DFT results

With HSE06, we obtain for K4Mo3O7(O2)4·2H2O in P-1 a calculated energy gap of 4.04 eV.
Calculations on orthorhombic Pd₃Te₂ in Cmcm, orthorhombic with HSE06 yield a calculated energy gap of 0.00 eV.
With r2SCAN, we obtain for tetragonal HgZnSi₂Bi₄ in I4̄, tetragonal a calculated energy gap of 0.00 eV.
Calculations on triclinic C₉H₁₂ClCuN₅O₆ in P1̄, triclinic with HSE06 yield a calculated energy gap of 3.64 eV.
With r²SCAN+rVV10, we obtain for monoclinic C₁₅H₂₁NO₃ in P2₁, monoclinic a calculated energy gap of 3.38 eV.
With HSE06, we obtain for hexagonal ordered MnAs₀.₅P₀.₅ in P6̄m2, hexagonal a calculated energy gap of 0.00 eV.
Calculations on ZrGeTe3Se in Cmc21 with HSE06 yield a calculated energy gap of 0.62 eV.
With HSE06, we obtain for monoclinic Si₃P₄ in P2₁/m, monoclinic a calculated energy gap of 1.47 eV.
Calculations on orthorhombic NiMgO₂ in Pmmm, orthorhombic with DD-RSH-CAM yield a calculated energy gap of 5.42 eV.
Calculations on monoclinic Tl₃RbCs₂I₆ in C2/m, monoclinic with DD-r²SCANH yield a calculated energy gap of 4.86 eV.
Calculations on wurtzite ZnSe in P63mc (-4.5% biaxial strain in the (10-10) plane) with HSE06 yield a calculated energy gap of 2.54 eV. Experiment gives unstrained ZnSe (wurtzite, P63mc) a band gap of 2.83 eV.
With HSE06, we obtain for NaCl-type gallium nitride a calculated energy gap of 1.90 eV. In the lab, GaN (phase not stated) shows a band gap of 3.5 eV (direct, at low temperature).
With HSE06, we obtain for Zn2AlSiPSe4 in C2221 a calculated energy gap of 2.72 eV.
Calculations on monoclinic AgBiO₅Se in C2/c, monoclinic with HSE06 yield a calculated energy gap of 1.74 eV.
Calculations on the hexagonal GaAgV₄C₂ (112̄0) surface in P6̄m2, hexagonal (slab thickness = 7.2 Å) with HSE12 yield a calculated energy gap of 0.00 eV.
With HSE06, we obtain for monoclinic MnTlIBr₂ in P2₁/m, monoclinic a calculated energy gap of 3.66 eV.
With r2SCAN, we obtain for triclinic Al₁₂NiCo in P1̄, triclinic (+2.4% strain applied along the [001] axis) a calculated energy gap of 0.00 eV.
Calculations on hexagonal MoRh₂Ba₃O₉ in P6₃/mmc, hexagonal with HSE06 yield a calculated energy gap of 2.41 eV.
Calculations on the tetragonal Zn₃Sr₂As₂O₂ (100) surface in I4/mmm, tetragonal (slab thickness = 6.1 Å) with PBEsol yield a calculated energy gap of 0.25 eV.
With r2SCAN, we obtain for BeTe in F-43m a calculated energy gap of 2.38 eV. In experiments on BeTe (F-43m), the band gap is 2.8 eV (indirect).
With TM, we obtain for Bi2GeO5 in Cmc21 (-0.75% biaxial strain in the (100) plane) a calculated energy gap of 2.61 eV. As measured, Bi2GeO5 (orthorhombic, Cmc21) has an optical gap of 3.35 eV (powder, nanostructure, from absorption edge near 370 nm, nanosheet microflowers, UV-vis diffuse reflectance).
Calculations on orthorhombic HfK₂SeS₂ in Cmcm, orthorhombic with r²SCAN+rVV10 yield a calculated energy gap of 1.85 eV.
With PBEsol, we obtain for LiSrCuCl5F in P1 (remark: doubtful: the gap is so narrow that the bands may be crossed or inverted) a calculated energy gap of 0.14 eV.
With HSE06, we obtain for hexagonal NbTaK₂Te₄ in P6̄m2, hexagonal a calculated energy gap of 0.91 eV.
Calculations on AgScS2 in P-3m1 with HSE06 yield a calculated energy gap of 1.93 eV.
Calculations on monoclinic Cd₂Si₂P₃Sb in C2, monoclinic (fixed Cd₂Si₂P₃As cell) with HISS yield a calculated energy gap of 1.57 eV.
Calculations on Ca2OTe in P4/nmm with evGW@r²SCAN yield a calculated energy gap of 3.81 eV.
Calculations on triclinic InPb₅Cs₆Br₁₈ in P1, triclinic with DD-RSH-CAM with r²SCAN's spin-orbit coupling yield a calculated energy gap of 3.12 eV.
Calculations on monoclinic CuNa₂F₄ in P2₁/c, monoclinic with r2SCAN yield a calculated energy gap of 2.52 eV.
Calculations on tetragonal ordered NiS₀.₅Se₀.₅ in P4̄m2, tetragonal with N12-SX (remark: doubtful) yield a calculated energy gap of 1.19 eV.
Calculations on wulfenite (lead molybdate) in I4₁/a, tetragonal with HSE06 yield a calculated energy gap of 3.74 eV.
Calculations on tetragonal Ga₂MgSiN₄ in I4̄2m, tetragonal with evGW0@r²SCAN yield a calculated energy gap of 4.78 eV.